## Fe3 Mn1 P2 (Pmc21, #26)
r2SCAN with spin–orbit coupling results
spin magnetisation: 1.22 T

## C1 Hf1 S1 Ta1 (P-6m2, #187)
PET-MAD-S 1.6 (machine-learned potential) results
remark: without LO-TO splitting
top optical phonon: 629 cm⁻¹

## FeOSe (P21/c)
r²SCAN results
mean phonon frequency: 209 cm-1
Debye temperature of the mean phonon frequency: 400 K
widest phonon gap: 20 cm-1
zero point energy: 38.8 meV/atom
isochoric specific heat at 298 K: 0.450 J/(g K)

## fluorine (Cmce, #64)
HSE06 results
calculated least direct gap: 6.19 eV
calculated band gap with spin-orbit coupling: 6.19 eV

## ZrTiPt6 (P63/mmc)
r²SCAN results
interband ε2 (3 eV): 30
interband ε2 (5 eV): 10

## In3 Mg4 Pt4 Zn1 (P-43m, #215)
HSE06 results
remark: doubtful
energy of mixing from MgPtIn and MgPtZn in the F-43m structure: 11.22 meV/atom

## AuAg2In (P4/mmm), neutral Au vacancy, 32-atom cell, from the pure elements
PET-OMat-S (machine-learned potential) results
defect formation energy: 0.52 eV

## Fe1 La4 O1 S6 (P63mc, #186)
HSE06 results
calculated least direct gap: 2.70 eV

## Au1 Ca2 P1 (P21/m, #11)
r²SCAN results
bulk modulus: 57 GPa

## hafnium disulfide (P63/mmc, #194), aluminum substituting for hafnium (Al_Hf), at the allowed chemical potentials that minimize its formation energy
r2SCAN+rVV10 with HSE06 band edges results
formation energy with Fermi level at valence band top (charge +1): 1.49 eV
formation energy with Fermi level at valence band top (charge 0): 1.58 eV
formation energy with Fermi level at valence band top (charge -1): 1.99 eV

## Cu6 Ge1 Zn5 (P2/m, #10)
r²SCAN results
remark: metallic, and in good metals electrons carry most of the heat
bulk over shear modulus: 4.14
longitudinal sound speed: 4.48 km/s
transverse sound speed: 1.91 km/s
mean sound speed: 2.16 km/s
Debye temperature: 276 K
minimum lattice thermal conductivity: 0.85 W/(m K)

## Cu2 La1 Pt3 (P6/mmm, #191), at the lattice parameters of LaNi3Cu2
PBEsol results
density of states within about 0.2 eV of the Fermi level: 0.482 states/eV per atom
Drude plasma energy (mean over directions): 5.086 eV
Drude plasma energy (in the basal plane): 4.362 eV
Drude plasma energy (along c): 6.287 eV
resistivity times mean free path, ρλ (mean over directions): 11.13 10⁻¹⁶ Ω m²
resistivity times mean free path, ρλ (in the basal plane): 14.48 10⁻¹⁶ Ω m²

## Hg2Zn2Se3S (C2), (10-2) surface
r²SCAN results
surface energy: 0.31 J/m²

## lanthanum gallate (Imma, #74), hole-type charge carriers
r2SCAN with spin–orbit coupling results
Seebeck coefficient at 600 K (doping 1e+18 per cm³): 829 μV/K
Seebeck coefficient at 600 K (doping 1e+19 per cm³): 631 μV/K
Seebeck coefficient at 600 K (doping 1e+20 per cm³): 433 μV/K
Seebeck coefficient at 600 K (doping 1e+21 per cm³): 238 μV/K

## As1 Pd1 Sr1 (I41md, #109)
r²SCAN results
elastic constant (C11): 109 GPa
elastic constant (C12): 42.7 GPa
elastic constant (C13): 57.5 GPa
elastic constant (C33): 146 GPa
elastic constant (C44): 32.2 GPa
elastic constant (C66): 31.2 GPa

## Pd1 Tb1 Zn1 (P-62m, #189)
r²SCAN results
shear modulus: 26.9 GPa
Young's modulus: 74.0 GPa
Poisson ratio: 0.37
density: 9.40 g/cm³
hydrostatic bulk modulus: 96.9 GPa
universal anisotropy index: 0.23